DFT (PBEsol) run on In4BiAs2Sb in C2 finished: cell volume (48 atoms) = 1542 Å³, volume per atom = 32.13 Å³